First-principles data

We ran r2SCAN meta-GGA on Nb2SnC MAX phase (space group P63/mmc) and found that its density of states within about 0.2 eV of the Fermi level is 0.401 states/eV per atom.